Calculated properties

formula; symmetry; method; result
Ti3Al; P63/mmc; r2SCAN+D3(BJ)-ATM; unit cell volume (Z = 2) 130.7 Å³
CaHfPt; P4/nmm; DFT (r2SCAN); "unit cell volume 150.7 Å³; number of formula units Z 2"
ScMn2Si2; I4/mmm; MACE-MPA-0 (machine-learned potential); unit cell volume (Z = 2) 145.9 Å³
NH4In2I3; P3m1; rev-vdW-DF2; "unit cell volume 225.5 Å³; number of formula units Z 1"
WRu; P4/nmm; SCAN; "unit cell volume (Z = 2) 57.59 Å³; volume per atom 14.40 Å³"
ordered Na1.75Li0.25O; P-43m; DFT (r2SCAN); unit cell volume (12 atoms) 158.3 Å³
mikasaite (Fe2S3O12); -; DFT (PBEsol); "unit cell volume (hexagonal axes) 1330 Å³; number of formula units Z 6"
Sr2O(SO4); C2/m; DFT (r2SCAN); "unit cell volume 492.8 Å³; number of formula units Z 4"